Computed values

We ran RPA+ on r²SCAN's orbitals on migration of the iodine vacancy in RbI (rock-salt, 1+ charge state) and found that its E$_m$ (shortest jump, 5.23 Å) is 0.67 eV.

When Li$_2$Pb$_2$S$_3$ (C2/m) is calculated with GAM, the ΔE$_f$ is -0.71 eV/atom.